DFT results

PET-OMat-S (machine-learned potential) gives hexagonal NiCoPd$_{3}$Al [P$\bar{6}$m2] a volume of the unit cell (Z = 1) of 82.62 Å³ and a volume per atom of 13.77 Å³.
WC gives cubic Mg$_{3}$CdO$_{4}$ [Pm$\bar{3}$m] a volume of the unit cell of 86.26 Å³, a number of formula units Z of 1 and a volume per atom of 10.78 Å³.
DFT-HSE06 gives trigonal Sc$_{2}$CuGa$_{3}$ [P3m1] a volume of the unit cell of 104.4 Å³ and a number of atoms in the cell of 6.
DFT-PBEsol gives Zr4NbN2 [I4/mmm] a volume of the unit cell (14 atoms) of 219.7 Å³ and a volume per atom of 15.69 Å³.